DFT results

Compound	Symmetry	Method	Remark	Result
Ag2InBO4	I-4, tetragonal	GGA-PBEsol	-	volume of the conventional unit cell 196.2 Å³; number of atoms in the cell 16
Rb2AgCl2F2	I4/mmm	r²SCAN	-	unit cell volume (Z = 2) 327.2 Å³
Lu2(CN2)3	R32, rhombohedral	r²SCAN	-	cell volume V (hexagonal axes) 500.3 Å³; number of formula units Z 3
Y4Zr3Ta4C8	C2/m, monoclinic	r²SCAN	-	cell volume (Z = 2) 610.7 Å³
TaVSn2	Imm2, orthorhombic	GGA-PBEsol	-	conventional cell volume (24 atoms) 505.5 Å³
Sc3Cu4Si4	Immm, orthorhombic	PET-OMat-S (machine-learned potential)	-	cell volume V (Z = 2) 332.2 Å³
La2MgNi4Sn3	P-4m2, tetragonal	r²SCAN	-	cell volume (10 atoms) 201.4 Å³; volume per atom 20.14 Å³
Ag2NiAl4	R-3m, rhombohedral	PET-OMat-S (machine-learned potential)	-	cell volume V (hexagonal axes, 21 atoms) 339.9 Å³
LiErMg3O5	Imm2	r²SCAN	-	unit cell volume (Z = 2) 205.2 Å³; volume per atom 10.26 Å³
IrCo4Ni	P3m1	GGA-PBEsol	-	unit cell volume 67.66 Å³; number of atoms in the cell 6; volume per atom 11.28 Å³
La2Cr2N3F3	Pmc21, orthorhombic	r2SCAN+rVV10	-	volume of the unit cell 250.0 Å³; number of formula units Z 2; volume per atom 12.50 Å³
LiCo2O4	I41/amd, tetragonal	HSE	-	unit cell volume (28 atoms) 250.3 Å³; volume per atom 8.940 Å³
MnFe3Co10	Pm, monoclinic	GGA-PBEsol	doubtful	volume of the conventional unit cell (Z = 1) 144.8 Å³; volume per atom 10.35 Å³
VWPt2	C2/m, monoclinic	PET-OMat-S (machine-learned potential)	-	cell volume 119.7 Å³; number of formula units Z 2; volume per atom 14.97 Å³
MgSc3Ru2	P4/mmm, tetragonal	AM05	-	unit cell volume 110.7 Å³; number of formula units Z 1
HfCO4	I41/amd, tetragonal	GGA-PBE	-	cell volume (24 atoms) 227.8 Å³